Simulation summary

Task: estimate the r2SCAN result for SrCaN2 (C2/m).
Answer: unit cell volume 317.8 Å³ and number of formula units Z 4

Q: What does r2SCAN+rVV10 give for tetragonal InSiS3 (I4/m)?
A: The unit cell volume is 1049 Å³ and the number of atoms in the cell is 40.

Task: estimate the PBE result for HfCrN2 (P4/mmm).
Answer: unit cell volume (Z = 1) 42.48 Å³ and volume per atom 10.62 Å³

Task: estimate the PBEsol result for CeCu2Ge2 (I4/mmm).
Answer: unit cell volume 168.4 Å³ and number of formula units Z 2

Task: estimate the r2SCAN+SOC result for orthorhombic ZnSe (Cmc21).
Answer: unit cell volume 182.1 Å³ and number of formula units Z 4

Task: estimate the optB88-vdW result for monoclinic Pb4Au2Sr3 (C2/m) (remark: doubtful: this method may have relaxed the cell to another structure than the given one).
Answer: unit cell volume (18 atoms) 570.8 Å³

Q: What does r2SCAN+rVV10 give for trigonal TbSmGeCl2 (P3m1)?
A: The unit cell volume (5 atoms) is 134.1 Å³ and the volume per atom is 26.83 Å³.

Q: What does r2SCAN+U+rVV10 give for monoclinic V2Sc2O7 (C2/m)?
A: The unit cell volume (Z = 4) is 556.6 Å³ and the volume per atom is 12.65 Å³.

Task: estimate the r2SCAN result for hexagonal Mo2ZrN3 (P-6m2).
Answer: unit cell volume (12 atoms) 127.7 Å³

Task: estimate the PBEsol result for monoclinic Ru7Nb6Ta (C2/m).
Answer: unit cell volume 434.6 Å³ and number of formula units Z 2

Q: What does AM05 give for K2ScBiTe4 (P2/m)?
A: The unit cell volume is 274.6 Å³ and the number of formula units Z is 1.

Q: What does PBEsol give for hexagonal diamond Si (P63/mmc)?
A: The unit cell volume is 80.20 Å³ and the number of atoms in the cell is 4.